Calculated properties

KSc5S8 in C2/m was studied in r2SCAN, where its energy above hull equals 13 meV/atom, its cohesive energy equals 5.34 eV/atom and its density equals 2.73 g/cm³.
H4I3InN in Pmm2 was studied in r2SCAN+rVV10, where its volume equals 24.4 Å³/atom.
Within PBEsol+D3, Ba2Cl2OS in C2 (remark: doubtful) is found to have a hole mass (harmonic mean over directions) of 2.659 m_e.
Within PET-MAD-S 1.6 (machine-learned potential), Al2AsIn2N3 in Cm (in the In2Al2N3P lattice) (remark: without LO-TO splitting) is found to have a top optical phonon of 697 cm-1.
ordered Hg0.5Zn0.5Te in R3m was studied in r2SCAN+rVV10, where its bulk over shear modulus equals 2.65, its longitudinal sound speed equals 3.19 km/s, its transverse sound speed equals 1.60 km/s, its mean sound speed equals 1.80 km/s, its Debye temperature equals 170 K and its minimum lattice thermal conductivity equals 0.36 W/(m K).
Within HSE06 + SOC, holes in S3SbSc in P21/m is found to have a Seebeck coefficient at 300 K (doping 1e+18 per cm³) of 440 μV/K, a Seebeck coefficient at 300 K (doping 1e+19 per cm³) of 246 μV/K, a Seebeck coefficient at 300 K (doping 1e+20 per cm³) of 85 μV/K and a Seebeck coefficient at 300 K (doping 1e+21 per cm³) of 19 μV/K.
LaMoB3 in P21/m was studied in r2SCAN, where its elastic constant (C44) equals 138 GPa, its elastic constant (C55) equals 110 GPa, its elastic constant (C66) equals 124 GPa, its elastic constant (C15) equals -25.1 GPa, its elastic constant (C25) equals 7.2 GPa and its elastic constant (C35) equals 14.7 GPa.
zirconium sulfide (ZrS2) in P21/m was studied in PBEsol, where its lowest optical phonon at the zone centre (negative if imaginary) equals 102.4 cm⁻¹, its mean lattice thermal conductivity at 300 K equals 10.22 W/(m K) and its mean lattice thermal conductivity at 300 K with a single isotope of each element equals 10.52 W/(m K). Measurements on ZrS2 (P-3m1) find a thermal conductivity of 2.22 W/(m K).
AsSe4Te in C2/m was studied in r2SCAN+rVV10, where its width of hyperbolic range equals 0.00 eV and its mean interband ε2 from 800 to 2500 nm equals 3.8.
Within revTPSS, Pb substituting for Al in Ga3AlP3As in Pmm2 (1 in 4) (remark: doubtful: it includes the strain energy of another functional's geometry) is found to have a substitution energy of 2.58 eV.
Within r2SCAN, the Pd-Ag compound Pd2Ag in I4/mmm is found to have a states at the Fermi level per eV per atom of its element (Pd 4d) of 0.94 and a states at the Fermi level per eV per atom of its element (Ag 4d) of 0.088.
A Sn antisite on the Bi site (Sn_Bi) in bismuth indium tin selenide (Bi3InSn2Se8) in C2/m (2a site at (0, 0, 0)) was studied in r2SCAN+rVV10 with HSE06 band edges (remark: further charges may be stable), where its transition level above valence band (+1/-1) equals 0.24 eV and its transition level below conduction band (+1/-1) equals 0.41 eV.
Within HSE06, sodium silver magnesium fluoride (Na2AgMgF6) in P21/c is found to have a sizes of the largest moments within atomic spheres (Ag) of 0.64 μB.
Within r2SCAN, Ca2O6SbY in R3 is found to have an energy above hull of 22 meV/atom, a cohesive energy of 5.71 eV/atom, a density of 4.77 g/cm³ and a formation energy with spin-orbit coupling of -2.919 eV/atom.
the Ti-Li-Ag compound Ti4LiAg in P4/mmm was studied in BEEF-vdW, where its density of states within about 0.2 eV of the Fermi level equals 0.905 states/eV per atom.
Within r2SCAN+rVV10, Fm-3m Na2O(110) on Fm-3m SrS(100) is found to have a work of separation of 0.571 J/m², a shortest distance across of 2.44 Å and an interface dipole of -0.966 eV.